DFT results

Q: What does r²SCAN+rVV10 give for the (010) facet of TlO(OH) [#31]?
A: The surface energy is 0.87 J/m².

Q: What does PBEsol give for Cd2OSe(100) [#36] (d_slab = 7.5 Å)?
A: The surface energy is 0.34 J/m².

Task: estimate the HSE06 result for Ag2Cu3(100) [#123] (d_slab = 4.2 Å) (remark: doubtful: it includes the strain energy of another functional's geometry).
Answer: surface energy 1.14 J/m²

Q: What does r²SCAN+rVV10 give for the (001) surface of Ga3N2O2F11 [P21/c]?
A: The surface energy is 0.46 J/m².

Task: estimate the r2SCAN result for Ru3Si7(321) [#229].
Answer: surface energy 1.51 J/m²

Q: What does r2SCAN give for the (101) surface of MgTa2O4 [Pnnm]?
A: The surface energy is 1.86 J/m².

Task: estimate the PBEsol result for TiFeP(10-10) [#189] (d_slab = 15.3 Å).
Answer: surface energy 2.93 J/m²

Task: estimate the r2SCAN result for MgZn4InAlO8(01-12) [#160].
Answer: surface energy 1.42 J/m²

Task: estimate the r²SCAN+rVV10 result for TlYTe4(100) [#124].
Answer: surface energy 0.50 J/m²

Q: What does r2SCAN give for the (31-1) facet of Bi2(SO3)2(SO4) [#15]?
A: The surface energy is 0.25 J/m².

Q: What does r2SCAN give for Mn5Sn7(211) [#107]?
A: The surface energy is 0.73 J/m².

Q: What does r2SCAN give for YBi7Mo4O24(111) [#1]?
A: The surface energy is 0.59 J/m².